First-principles data

1. Ti2Ni3Zn [P-3m1]: r²SCAN (remark: the magnetic order is undecided) net moment per formula unit 0.00 μB
2. ZrFeCo [#74]: r²SCAN magnetic moment per formula unit 2.80 μB
3. Cu3Ta7O19 [#176]: r²SCAN M_tot per f.u. 0.00 μB
4. LiAlV2O4 [#10]: r²SCAN+U M_tot per f.u. 0.00 μB
5. Sc6CrS8 [I4/mmm]: r²SCAN total spin moment 3.87 μB/formula unit
6. Li2HSCl [#62]: r²SCAN net magnetic moment 0.00 μB per formula unit
7. Cu13BeO [#164]: r²SCAN magnetic moment 0.00 μB/formula unit
8. SrHfGeO5 [#15]: r²SCAN M_tot per f.u. 0.00 μB
9. Hg2SiTe4 [#121]: r²SCAN+rVV10 magnetic moment 0.00 μB/formula unit
10. VO2 [#61]: HSE12s magnetic moment per formula unit 1.00 μB
11. NaLa2FeO6 [#14]: r²SCAN+U total magnetic moment 0.00 μB/formula unit
12. Ge2Se3 [R-3m]: r²SCAN+rVV10 total spin moment 0.00 μB/formula unit